Calculated properties

When MgTiRhGa in F-43m is calculated with DFT-r2SCAN (remark: signs depend on the cell's orientation), the r41 (ionic) is -0.57 pm/V.
We ran r²SCAN+rVV10 on PmTaBr8 in P-1 (remark: 4f levels left out) and found that its calculated E_g is 2.00 eV.
When Y2W2Si2C in C2/m is calculated with DFT-r2SCAN, the plasma frequency is 2.59 eV, the root-mean-square Fermi velocity is 4.11 ×10⁵ m/s, the ρ·λ is 33.7 ×10⁻¹⁶ Ω m², the plasma frequency along the direction where it is lowest is 2.38 eV, the plasma frequency along the direction where it is highest is 2.75 eV and the ρλ along the most favorable axis is 29.4 ×10⁻¹⁶ Ω m².
When SrCa2Mg2 in P21/m is calculated with DFT-r2SCAN, the d ln M/d ln V is 0.09 and the K is 21.4 GPa.
We ran DFT-r2SCAN on Na4ZnNp3N8 in R-3m and found that its E_coh per atom is 4.40 eV/atom, its ρ_calc is 7.38 g/cm3 and its formation enthalpy with spin-orbit coupling is -0.872 eV/atom.
When Li6Ag5Cd in C2/m is calculated with DFT-r2SCAN, the magnetic moment per atom is 0.00 μB/atom.
When PuIBrCl in Imm2 is calculated with r²SCAN+rVV10, the average Pu Bader charge is 1.92 e, the average I Bader charge is -0.56 e, the average Br Bader charge is -0.64 e and the average Cl Bader charge is -0.71 e.
We ran DFT-HSE06 on PdPbF6 in R-3 (+2% biaxial strain in the (0001) plane) (remark: doubtful: it relaxed to a cell whose proportions differ from the given one's by over 8%) and found that its calculated E_g is 3.59 eV.
When TlMnFeCl5 in P-1 is calculated with r²SCAN+U+rVV10, the DOS effective mass m_d* of the conduction band is 18 m0, the effective density of states for electrons at T = 300 K is 2e+21 cm^-3, the CB1–CB2 separation within the CBM spin channel is 0.00 eV, the effective mass of holes is 3.9 m0, the valence-band density-of-states effective mass is 2.9 m0 and the effective density of states at the valence band edge at 300 K is 1.3e+20 cm^-3.
We ran r²SCAN with spin–orbit coupling on AgIn2SbTe2 in I-4m2 (remark: The undoped crystal's own electrons and holes change the coefficient by 10 μV/K or more up to 10¹⁹ per cm³ at 300 K, up to 10¹⁹ at 600 K and up to 10²⁰ at 900 K, and the second set's often at heavier doping and lower temperature too. Those values, of which some even have their sign reversed, hang on the gap, and on giving electrons and holes the same relaxation time. r2SCAN usually makes a gap too narrow. HSE06 gives these bands a gap of 0.28 eV) and found that its intrinsic electrical conductivity divided by the relaxation time at 300 K is 0.31 ×10¹⁸ per Ω m s, its intrinsic electrical conductivity divided by the relaxation time at 600 K is 0.96 ×10¹⁸ per Ω m s and its intrinsic electrical conductivity divided by the relaxation time at 900 K is 1.9 ×10¹⁸ per Ω m s.
When NaTlZnF6 in P-31c is calculated with r²SCAN shifted to the HSE06 gap, the photon energy hν at the 1 per micron onset of direct absorption is 5.43 eV, the calculated onset–gap separation (E_onset − E_gap) is 0.50 eV, the photon energy hν at the 10 per micron onset of direct absorption is 6.14 eV, the absorption coefficient at 589 nm from direct transitions is 0.00 per μm and the ideal solar cell efficiency for a 0.5 μm thick absorber with direct absorption only is 0.0 %.
When Ti2PtBe in Pmmn is calculated with DFT-r2SCAN (remark: the magnetic order is undecided), the magnetic moment per atom is 0.00 μB/atom.
We ran DFT-HSE06 on a native fluorine interstitial in PNF2 in Cmc21 and found that its (+/0) level relative to the valence band maximum is 1.40 eV, its (+/0) level's depth below the conduction band minimum is 6.26 eV, its (0/−) level relative to the valence band maximum is 2.15 eV and its (0/−) level's depth below the conduction band minimum is 5.51 eV.
When K2CaMgAs2 in P-4m2 is calculated with HISS, the electron band mass is 0.20 m0.
When a neutral silicon-on-copper antisite defect in ErCuSi in P63/mmc (24-atom supercell, referenced to the pure elements) is calculated with DFT-r2SCAN (remark: doubtful: it includes the strain energy of another functional's geometry), the E_f is -1.70 eV.
When C11H11IN4O in P-1 is calculated with r²SCAN+rVV10 shifted to the HSE06 gap, the real part of the refractive index at 589 nm with the electric field 39° off the b axis is 1.63, the principal refractive index at 589 nm (34° from a) is 2.04 and the principal refractive index at 589 nm (axis inclined 46° to c) is 2.18.